Compound	Symmetry	Case	Theory	Remark	Result
barium titanium oxide (Ba₂Ti₂O₅)	P4/mmm	neutral interstitial He atom (Heᵢ), 36-site supercell	HLE17	-	density of electronic states g(E) within roughly 0.4 eV on either side of the Fermi level 0.446 states/eV per atom
Mn3Co13	Cmm2	-	DFT (PBEsol)	doubtful	density of electronic states g(E) within roughly 0.4 eV on either side of the Fermi level 1.285 states/eV per atom; spin polarisation in the vicinity of the Fermi level -6.49 %; maximum site-projected spin moment 1.518 μB